Simulation summary

Q: What does hybrid DFT (HSE06) give for SrSiO3 (space group Pm-3m, #221)?
A: The calculated Eg is 4.73 eV.

Task: estimate the r2SCAN+rVV10 result for Ba4As2Te (space group P-4, #81).
Answer: magnetic moment 0.00 μB/atom

Q: What does OFR2 give for Co4CN (space group Fdd2, #43) (remark: doubtful: it includes the strain energy of another functional's geometry)?
A: The ΔHf is -0.01 eV per atom.

Task: estimate the r2SCAN+rVV10 result for the (001) surface of Bi2OSe2 (space group P4/nmm, #129) (atoms: as cut).
Answer: surface ionisation energy I at the semilocal level 5.23 eV and CBM depth below vacuum (semi-local functional) 4.34 eV

Task: estimate the DFT (r2SCAN) result for Tb2PtAl6Si4 (space group R-3m).
Answer: Drude plasma frequency in the a direction 4.7 eV and c-axis plasma frequency 2.1 eV

Q: What does DFT (r2SCAN) give for lithium yttrium scandium selenide (Li3YSc2Se6) (space group C2/m, #12)?
A: The electric field gradient Vzz at Y is 0.80 ×10²¹ V/m², the asymmetry parameter of the electric field gradient at Y is 0.35, the electric field gradient Vzz at Sc is -0.185 ×10²¹ V/m², the asymmetry parameter of the electric field gradient at Sc is 0.43, the magnitude of e²qQ/h at the Sc site is 0.983 MHz and the highest-frequency Sc NQR line is 0.207 MHz.

Q: What does DFT (PBEsol) give for GeSi5 (space group Imm2, #44)?
A: The calculated direct gap Eg,dir is 0.917 eV.

Task: estimate the DFT (r2SCAN) result for Nb14MoRh (space group P4/mmm).
Answer: intraband plasma frequency 6.67 eV, √⟨v_F²⟩ 5.66 ×10⁵ m/s, resistivity–mean free path product (ρλ) 6.70 ×10⁻¹⁶ Ω m², lowest Drude plasma frequency 6.61 eV, maximum Drude plasma frequency 6.70 eV and resistivity–mean free path product along the best axis 6.63 ×10⁻¹⁶ Ω m²

Q: What does r2SCAN+U give for strontium scandium molybdenum oxide (Sr2ScMoO6) (space group C2/m, #12)?
A: The Néel transition temperature is 35 K, the MFA critical temperature Tc is 73 K, the TCW is -67 K, the width of the magnon spectrum is 39 meV, the spin-wave velocity vsw (maximum) is 25 km/s and the lowest magnon velocity is 2.7 km/s.

Q: What does r2SCAN+rVV10 give for cobalt niobium molybdenum sulfide (Co2NbMoS6) (space group C2/m, #12)?
A: The mean atomic volume is 16.4 A^3/atom.

Task: estimate the DFT (r2SCAN) result for Ta2Pt2AlIn intermetallic (space group P-4m2, #115).
Answer: ΔHf -0.64 eV per atom

Task: estimate the r2SCAN with HSE06 band edges result for a Ta vacancy (V_Ta) in double perovskite TaYBa2O6 (space group Fm-3m, #225) (remark: The perfect crystal gains by a distortion that a defect or a carrier set off in another calculation, so it is probably unstable at 0 K, and these numbers are for the undistorted form).
Answer: number of unpaired electrons in the +3 charge state 2, number of unpaired electrons in the +2 charge state 1, number of unpaired electrons in the -1 charge state 0.00, number of unpaired electrons in the -3 charge state 0.00, number of unpaired electrons in the -4 charge state 1 and number of unpaired electrons in the -5 charge state 0.00